DFT results

MgZrCoIn [F-43m] | r2SCAN+rVV10 | conventional cell volume (Z = 4): 268.5 Å³ | volume per atom: 16.78 Å³
ScMn3P3 [R3m] | r2SCAN+rVV10 | conventional cell volume (hexagonal axes, 21 atoms): 352.2 Å³